triclinic C8H10N2O7S in P-1 was studied in r2SCAN+rVV10, where its field gradient Vzz (S) equals -2.29 ×10²¹ V/m², its field gradient's asymmetry (S) equals 0.48, its quadrupole coupling size (S) equals 3.84 MHz and its highest NQR line (S) equals 1.99 MHz.

rhombohedral Pb3I4Br2 in R-3m was studied in r2SCAN+rVV10, where its field gradient Vzz (Br) equals -3.93 ×10²¹ V/m², its field gradient's asymmetry (Br) equals 0.00, its quadrupole coupling size (Br) equals 29.3 MHz and its highest NQR line (Br) equals 14.7 MHz.

triclinic C30H44P2PtS2 in P-1 was studied in r2SCAN+rVV10, where its field gradient Vzz (P) equals -5.54 ×10²¹ V/m², its field gradient's asymmetry (P) equals 0.09, its field gradient Vzz (S) equals -23.5 ×10²¹ V/m², its field gradient's asymmetry (S) equals 0.76, its quadrupole coupling size (S) equals 39.5 MHz and its highest NQR line (S) equals 21.6 MHz.

Ni2SbTe in P-3m1 was studied in r2SCAN+rVV10, where its field gradient Vzz (Sb) equals 12.8 ×10²¹ V/m², its field gradient's asymmetry (Sb) equals 0.00, its quadrupole coupling size (Sb) equals 168 MHz, its highest NQR line (Sb) equals 50.4 MHz, its field gradient Vzz (Te) equals -12.8 ×10²¹ V/m² and its field gradient's asymmetry (Te) equals 0.00.

rhombohedral Ce4NbO10 in R-3m was studied in r2SCAN+U, where its field gradient Vzz (Nb) equals -16.5 ×10²¹ V/m², its field gradient's asymmetry (Nb) equals 0.01, its quadrupole coupling size (Nb) equals 128 MHz and its highest NQR line (Nb) equals 21.3 MHz.

monoclinic Li4Co3Mn(PO4)4 in Pm was studied in r2SCAN+U, where its field gradient Vzz (Mn) equals 3.16 ×10²¹ V/m², its field gradient's asymmetry (Mn) equals 0.51, its quadrupole coupling size (Mn) equals 25.2 MHz and its highest NQR line (Mn) equals 7.24 MHz.

Within r2SCAN+rVV10, monoclinic Tl2RaBr8 in C2/m is found to have a field gradient Vzz (Tl) of -16.8 ×10²¹ V/m², a field gradient's asymmetry (Tl) of 0.26, a field gradient Vzz (Ra) of 12.7 ×10²¹ V/m² and a field gradient's asymmetry (Ra) of 0.85.

Within r2SCAN+rVV10, cubic Er4Sb3 in I-43d is found to have a field gradient Vzz (Sb) of 7.95 ×10²¹ V/m², a field gradient's asymmetry (Sb) of 0.00, a quadrupole coupling size (Sb) of 104 MHz and a highest NQR line (Sb) of 31.3 MHz.